vanadium manganese boride VMn2B4 (space group Immm)
functional: DFT (r2SCAN)
elastic tensor component C11: 606 GPa
elastic tensor component C12: 135 GPa
elastic tensor component C13: 93.4 GPa
elastic tensor component C22: 453 GPa
elastic tensor component C23: 113 GPa
elastic tensor component C33: 578 GPa